Compound  Symmetry  Case  Theory  Result
tetragonal Cr1 Nb15 O13  P4/mmm, tetragonal  double counting: following, bands: r2scan, kelvin: 600  r²SCAN+DMFT at 600 K  magnetic-ion character at the poorer band edge in DMFT, set to 0 if gapless or if a wide band determines the gap 0.00 %
hexagonal C2 Ca2 Cr1 N2 Zr1  P6_3/mmc, hexagonal  double counting: fixed, bands: r2scan, kelvin: 600  r²SCAN+DMFT at 600 K with a fixed double counting  magnetic-ion character at the poorer band edge in DMFT, set to 0 if gapless or if a wide band determines the gap 0.00 %
LaMo2Si2C  P4/mmm  -  r²SCAN+DMFT at 600 K with a fixed double counting  magnetic-ion character at the poorer band edge in DMFT, set to 0 if gapless or if a wide band determines the gap 0.00 %
tetragonal Ba3 La2 O15 V5  P4/mmm, tetragonal  double counting: fixed, bands: r2scan, kelvin: 600  r²SCAN+DMFT at 600 K with a fixed double counting  magnetic-ion character at the poorer band edge in DMFT, set to 0 if gapless or if a wide band determines the gap 0.00 %
trigonal Co3 Fe2 Ga1  P-3m1, trigonal  -  r²SCAN+DMFT at 600 K with a fixed double counting  magnetic-ion character at the poorer band edge in DMFT, set to 0 if gapless or if a wide band determines the gap 0.00 %; DMFT lasting moment m averaged over the Fe sites 2.51 Bohr magnetons
monoclinic Co2 Pd1 Se12 Ta4  C2/m, monoclinic  -  PBEsol+DMFT at 600 K with a fixed double counting  magnetic-ion character at the poorer band edge in DMFT, set to 0 if gapless or if a wide band determines the gap 0.00 %
monoclinic Co7 Ge1  C2/m, monoclinic  double counting: fixed, bands: pbesol, kelvin: 600  PBEsol+DMFT at 600 K with a fixed double counting  magnetic-ion character at the poorer band edge in DMFT, set to 0 if gapless or if a wide band determines the gap 0.00 %
alpha-Sr2CrO4  I4/mmm  -  r²SCAN+DMFT at 600 K  magnetic-ion character at the poorer band edge in DMFT, set to 0 if gapless or if a wide band determines the gap 0.00 %
Li5Fe3O8  C2/m  double counting: following, bands: pbesol, kelvin: 600  PBEsol+DMFT at 600 K  magnetic-ion character at the poorer band edge in DMFT, set to 0 if gapless or if a wide band determines the gap 27 %
orthorhombic Pt1 Rh5  Cmmm, orthorhombic  -  r²SCAN+DMFT at 600 K with a fixed double counting  magnetic-ion character at the poorer band edge in DMFT, set to 0 if gapless or if a wide band determines the gap 0.00 %
Fe4CoB3  Fmm2  -  r²SCAN+DMFT at 600 K with a fixed double counting  magnetic-ion character at the poorer band edge in DMFT, set to 0 if gapless or if a wide band determines the gap 0.00 %
L21 Ru2FeSi  -  -  PBEsol+DMFT at 600 K with a fixed double counting  magnetic-ion character at the poorer band edge in DMFT, set to 0 if gapless or if a wide band determines the gap 0.00 %; DMFT lasting moment m averaged over the Fe sites 2.68 Bohr magnetons
KCo4O8  I4/m  double counting: following, bands: r2scan, kelvin: 600  r²SCAN+DMFT at 600 K  magnetic-ion character at the poorer band edge in DMFT, set to 0 if gapless or if a wide band determines the gap 0.00 %
hexagonal C3 Mn1 Ti4  P6_3/mmc, hexagonal  double counting: fixed, bands: r2scan, kelvin: 600  r²SCAN+DMFT at 600 K with a fixed double counting  magnetic-ion character at the poorer band edge in DMFT, set to 0 if gapless or if a wide band determines the gap 0.00 %
Nb4Fe2Ge  P6/mmm  double counting: fixed, bands: r2scan, kelvin: 600  r²SCAN+DMFT at 600 K with a fixed double counting  magnetic-ion character at the poorer band edge in DMFT, set to 0 if gapless or if a wide band determines the gap 0.00 %
tetragonal Al7 Cu6 Ni1 Te14  P-4m2, tetragonal  double counting: fixed, bands: pbesol, kelvin: 600  PBEsol+DMFT at 600 K with a fixed double counting  magnetic-ion character at the poorer band edge in DMFT, set to 0 if gapless or if a wide band determines the gap 3 %